Calculated properties

Crystal, Space group, Case, Functional, Remark, Result
PdSrBaO₂Se, "I4/mmm, No. 139", -, PBEsol+DMFT, -, highest long-lived on-site d-electron moment in the paramagnetic (PM) phase 0.065 μ_B; largest instantaneous d-electron local moment 0.876 μ_B; quasi-particle mass in units of the bare band mass 1.048
InCd₃, "Pm-3m, No. 221", +0.8% biaxial strain in the (001) plane, PBEsol, doubtful, ΔE vs. the undeformed cell 0.151 meV atom⁻¹
Ni₁₂Lu₂P₇, "P-6, No. 174", -, r2SCAN, -, theoretical electronic band gap 0.0 eV
Mn₃La₁₁C₁₈, "R-3, No. 148", -, r2SCAN, -, modulus of rigidity (G) 49.4 GPa; Young's modulus (Y) 128 GPa; lateral contraction ratio ν 0.30; crystal density 5.93 g/cm3; incompressibility K 106 GPa; elastic anisotropy index Aᵁ 0.37
IrAg₂NaCl₈, "P2/m, No. 10", -, r2SCAN+rVV10, -, local magnetic moment on Ag 0.26 μ_B; local magnetic moment on Ir 0.38 μ_B
Ba4SeS3, Cmmm, "N on Se's site, in the growth that favours it most", r2SCAN+rVV10 with HSE06 band edges, -, formation energy ΔE_f with the Fermi level at the center of the bandgap 1.42 eV
In₂Ca₃Cl₈, "C2/m, No. 12", -, r2SCAN+rVV10, -, electron band mass 2.50 m_0
ZnRhTi, "P-3m1, No. 164", "Nb-on-Ti substitution (NbTi), 1 in 12", BEEF-vdW, doubtful: it includes the strain energy of another functional's geometry, substitutional energy 0.9 eV
BiAl₂P, "I-42d, No. 122", -, r2SCAN+rVV10, -, Bader volume averaged over Al sites 8.8 Å3; Bader volume averaged over Bi sites 46.7 Å3; Bader volume averaged over P sites 37.1 Å3
Ga₂TeSe₄, "I4/m, No. 87", "Se vacancy (VSe), in the growth that favours it most", r2SCAN+rVV10 with HSE06 band edges, -, formation energy ΔE_f with the Fermi level at the center of the bandgap 1.41 eV
NbScAs₂, "R3m, No. 160", -, r2SCAN, -, incompressibility 123 GPa
In3GaTe2SeS, Cm, -, HSE06+D3(BJ), -, theoretical minimum direct energy gap 1.136 eV
Sc3Zn3Ga2, Cmcm, -, r2SCAN, -, Sc 3d partial density of states at the Fermi level per eV per Sc atom 1.10; Zn 3d partial density of states at the Fermi level per eV per Zn atom 0.017; Ga 4s partial density of states at the Fermi level per eV per Ga atom 0.012; Ga 4p partial density of states at the Fermi level per eV per Ga atom 0.25
MgAg₂SiS₄, "I-4, No. 82", -, r2SCAN, signs depend on the cell's orientation, SHG coefficient d14 3.92 pm/V; SHG coefficient d31 -2.27 pm/V
RuMg₂H₄, "Cmcm, No. 63", -, r2SCAN, -, C11 97.7 GPa; C12 62.5 GPa; C13 31.9 GPa; C22 128 GPa; C23 39.9 GPa; C33 149 GPa
LiOsO3, R-3c, -, r2SCAN, has imaginary modes, largest imaginary phonon frequency -152 1/cm; frequency of the highest phonon mode 780 1/cm